| compound | space group | theory | lowest optical phonon at the zone centre (negative if imaginary) [cm⁻¹] | mean lattice thermal conductivity at 300 K [W/(m K)] | mean lattice thermal conductivity at 300 K with a single isotope of each element [W/(m K)] |
|---|---|---|---|---|---|
| GaAl3N4 | C2/m | PBEsol | 192.7 | 24.28 | 24.44 |